First-principles data

With r2SCAN, we obtain for Sr2Mn3Sb2O2 (I4/mmm) a vibrational free energy (50 K) of 32 meV/atom, a vibrational free energy (100 K) of 28 meV/atom, a vibrational free energy (200 K) of 9 meV/atom, a vibrational free energy (298 K) of -21 meV/atom, a vibrational free energy (600 K) of -155 meV/atom and a vibrational free energy (1000 K) of -392 meV/atom.